According to MACE-MPA-0 (machine-learned potential), Ir2In3 in P-3m1 has a lowest zone-center optical phonon frequency (negative if imaginary) of 82.75 1/cm. According to GFN1-xTB (tight binding), InGa3PAs3 in Amm2 has a lowest zone-center optical phonon frequency (negative if imaginary) of 21.55 1/cm. According to DFT-PBEsol, ordered CdS0.8Te0.2 in R3m, #160 has a lowest zone-center optical phonon frequency (negative if imaginary) of 21.98 1/cm, an orientation-averaged phonon thermal conductivity at 300 K of 3.786 W/m-K, a phonon thermal conductivity perpendicular to the c-axis at 300 K of 4.541 W/m-K and an average lattice thermal conductivity of the isotopically pure crystal at 300 K of 3.884 W/m-K. According to DFT-r2SCAN, TiO in P-62m, #189 (+4.5% biaxial strain in the (0001) plane, other dimensions held) has a lowest zone-center optical phonon frequency (negative if imaginary) of 237.9 1/cm. According to DFT-PBEsol, TlInCl3 in R3, #146 (+1.5% biaxial strain in the (0001) plane) has a lowest zone-center optical phonon frequency (negative if imaginary) of 30.26 1/cm, a one-third of the trace of the high-frequency dielectric tensor of 4.253 and a directionally averaged long-wavelength refractive index of 2.062. According to PET-OMAD-S (machine-learned potential), Cu3PS4 in I-42m, #121 has a lowest zone-center optical phonon frequency (negative if imaginary) of 71.29 1/cm. At the PET-OMAD-S (machine-learned potential) level, Hf2Ti2O in P4/mmm, #123 (+2% uniaxial strain along [110], other dimensions held) shows a lowest zone-center optical phonon frequency (negative if imaginary) of 124.4 1/cm. According to DFT-PBEsol, PdCoO2 delafossite (-0.8% biaxial strain in the (10-10) plane) has a lowest zone-center optical phonon frequency (negative if imaginary) of 162.3 1/cm.